* triclinic Ca3Al2TiSi3O13F2 (P-1): r2SCAN+SOC spin-splitting energy ΔE (VB) 0.00 meV, valence-band spin-splitting coefficient α 0.00 eV Å, conduction-electron spin splitting 0.00 meV, conduction-band spin-splitting constant α 0.00 eV Å
* hexagonal Li2Ca2BiSb (P-6m2): r2SCAN+SOC spin-splitting energy ΔE (VB) 0.00 meV, conduction-electron spin splitting 0.00 meV
* monoclinic BiPaTe4 (P2/m): r2SCAN+SOC spin-splitting energy ΔE (VB) 0.00 meV, valence-band spin-splitting coefficient α 0.00 eV Å, conduction-electron spin splitting 0.00 meV, conduction-band spin-splitting constant α 0.00 eV Å
* rhombohedral Y6PoO12 (R-3): r2SCAN+SOC spin-splitting energy ΔE (VB) 0.00 meV, valence-band spin-splitting coefficient α 0.00 eV Å, conduction-electron spin splitting 0.00 meV, conduction-band spin-splitting constant α 0.00 eV Å
* orthorhombic KInSiS4 (Cmcm): r2SCAN+SOC spin-splitting energy ΔE (VB) 0.00 meV, valence-band spin-splitting coefficient α 0.00 eV Å, conduction-electron spin splitting 0.00 meV, conduction-band spin-splitting constant α 0.00 eV Å
* MgSn2Se4 (C2): r2SCAN+SOC spin-splitting energy ΔE (VB) 34 meV, conduction-electron spin splitting 0.00 meV, conduction-band spin-splitting constant α 0.06 eV Å
* monoclinic LaTaN3 (C2/m): r2SCAN+SOC spin-splitting energy ΔE (VB) 0.00 meV, valence-band spin-splitting coefficient α 0.00 eV Å, conduction-electron spin splitting 0.00 meV, conduction-band spin-splitting constant α 0.00 eV Å
* orthorhombic Ba3Ca4Sn4 (Immm): r2SCAN+SOC spin-splitting energy ΔE (VB) 0.00 meV, valence-band spin-splitting coefficient α 0.00 eV Å, conduction-electron spin splitting 0.00 meV, conduction-band spin-splitting constant α 0.00 eV Å